Computed values

triclinic HfW4O12 (#2) by HSE06 hybrid DFT => largest atomic moment 0.32 μB, magnetisation 0.00 T